Computed values

[r²SCAN] SnGe3 (space group P-4m2): formation energy = 0.05 eV/atom
[r²SCAN+rVV10] cubic Cs₂TeCl₆(100)/HfO₂(010) (Pbca): separation work = 0.366 J/m2, d_min (film–substrate) = 2.77 Å, interfacial dipole = -3.07 eV
[r²SCAN+rVV10] cubic Pt(110)/orthorhombic SrTa₂O₆(100) (remark: this method failed a lab check: work of separation): separation work = 1.53 J/m2
[r²SCAN] ScNbPd₂Sn₂ (space group Pmn2₁): energy above the ground-state hull = 12 meV per atom, atomization energy per atom = 4.85 eV/atom, volumetric mass density = 7.89 g cm⁻³, ΔH_f (incl. SOC) = -0.657 eV/atom
[r²SCAN+rVV10] Fm-3m LaS(100) on Im-3m W(100), fit 3: separation work = 2.16 J/m2, d_min (film–substrate) = 2.51 Å, Φ(film) − Φ(substrate) = -2.39 eV
[HSE] Cs₂SnCl₃Br(100) surface (space group I4mm), film thickness 8.2 Å: E_surf = 0.11 J/m2
[r²SCAN] Fe₄Ni₂GeSi (space group P-4m2): EFG asymmetry parameter η at the Si site = 0.00
[r²SCAN] Ca₃Ru₄Ge₄ (space group I-43m): Ru–Ge nearest-neighbor distance = 2.39 Å, Ca–Ge nearest-neighbor distance = 3.10 Å
[HSE] PbZrO₄(112) surface (space group I4₁/a), top layer 2 O, then O, from the bulk band edges: surface electron affinity (EA) = 5.04 eV
[r²SCAN] CrZr₂Se₄ (space group C2/m): Cr–Se nearest-neighbor distance = 2.61 Å, Zr–Se nearest-neighbor distance = 2.69 Å
[r²SCAN] Y₄Nb₂Zn₃C₃ (space group C2/c): Y 4d partial density of states at the Fermi level per eV per Y atom = 0.66, Nb 4d partial density of states at the Fermi level per eV per Nb atom = 0.80, Zn 3d partial density of states at the Fermi level per eV per Zn atom = 0.011, C 2p partial density of states at the Fermi level per eV per C atom = 0.15
[r²SCAN] HfTi₃O₈ (space group P-1): rms displacement of Hf along the a axis at 298 K = 0.056 Å, rms displacement of Hf along the b axis at 298 K = 0.056 Å, rms thermal displacement of Hf atoms parallel to c at 298 K = 0.057 Å, rms displacement of Ti along the a axis at 298 K = 0.066 Å, rms displacement of Ti along the b axis at 298 K = 0.065 Å, rms thermal displacement of Ti atoms parallel to c at 298 K = 0.064 Å